Calculated properties

| compound | space group | theory | remark | bulk over shear modulus | longitudinal sound speed [km/s] | transverse sound speed [km/s] | mean sound speed [km/s] | Debye temperature [K] | minimum lattice thermal conductivity [W/(m K)] |
|---|---|---|---|---|---|---|---|---|---|
| CrCoRuSi | F-43m | r²SCAN | metallic, and in good metals electrons carry most of the heat | 2.78 | 6.65 | 3.28 | 3.68 | 480 | 1.4 |
| C3H9SBr | P21/m | r2SCAN+rVV10 | - | 2.50 | 3.24 | 1.66 | 1.86 | 254 | 0.77 |
| CoNi$_{3}$ | P4/nmm | r²SCAN | metallic, and in good metals electrons carry most of the heat | 2.00 | 6.29 | 3.44 | 3.84 | 521 | 1.5 |
| cubic barium hexafluorostannate | Fm$\bar{3}$m | r²SCAN | - | 2.98 | 4.40 | 2.12 | 2.38 | 247 | 0.58 |
| NaCu$_{4}$As$_{2}$ | R$\bar{3}$m | r²SCAN | metallic, and in good metals electrons carry most of the heat | 2.85 | 3.82 | 1.87 | 2.10 | 247 | 0.66 |
| ordered Zr$_{1.5}$Ti$_{0.5}$Pd | P4mm | r²SCAN | metallic, and in good metals electrons carry most of the heat | 2.75 | 5.05 | 2.50 | 2.81 | 313 | 0.79 |
| FeV3(PO4)6 | R3 | r2SCAN+U | - | 1.42 | 6.36 | 3.83 | 4.24 | 542 | 1.4 |
| Nb(S$_{2}$)(P$_{2}$S$_{6}$) | Cmce | r2SCAN+rVV10 | - | 1.41 | 3.51 | 2.11 | 2.34 | 236 | 0.50 |
| CsTe$_{2}$O$_{6}$ | Fd$\bar{3}$m | r²SCAN | metallic, and in good metals electrons carry most of the heat | 1.98 | 5.97 | 3.28 | 3.65 | 433 | 1.1 |
| MgPdAu | Cm | r²SCAN | metallic, and in good metals electrons carry most of the heat | 2.58 | 4.12 | 2.08 | 2.33 | 274 | 0.72 |
| Y$_{2}$FeCoAl$_{4}$ | Amm2 | r²SCAN | metallic, and in good metals electrons carry most of the heat | 1.81 | 5.80 | 3.27 | 3.64 | 413 | 1.0 |
| CaAg$_{2}$ZnF$_{8}$ | P$\bar{1}$ | r²SCAN | - | 3.56 | 4.29 | 1.94 | 2.19 | 268 | 0.77 |
| CaNiPt$_{2}$ | R$\bar{3}$m | r²SCAN | metallic, and in good metals electrons carry most of the heat | 2.18 | 4.48 | 2.39 | 2.67 | 309 | 0.78 |
| MgTiSiO$_{5}$ | P1 | r²SCAN | - | 1.42 | 7.76 | 4.68 | 5.17 | 701 | 2.0 |
| Mg$_{2}$Ag | Fd$\bar{3}$m | r²SCAN | metallic, and in good metals electrons carry most of the heat | 1.84 | 4.80 | 2.69 | 3.00 | 330 | 0.77 |
| LaPS$_{4}$ | I4$_{1}$/acd | r2SCAN+rVV10 | - | 2.12 | 4.39 | 2.36 | 2.64 | 270 | 0.60 |